According to r2SCAN, orthorhombic MgLuAlO4 (space group No. 74) (+2% strain applied along the [010] axis) (remark: without LO-TO splitting) has a highest phonon wavenumber at q = 0 (without LO–TO splitting) of 673 cm⁻¹.
At the r2SCAN shifted to the HSE06 gap + spin-orbit coupling level, rhombohedral LaIBrF (space group No. 160) shows a direct absorption edge (α = 1 μm⁻¹) of 3.75 eV, a computed absorption edge offset above Eg of 0.08 eV, a direct absorption edge (α = 10 μm⁻¹) of 4.36 eV, an absorption coefficient at 589 nm from direct transitions of 0.00 per μm and a theoretical maximum power conversion efficiency of a 0.5 μm thick solar cell from direct absorption of 0.4 %.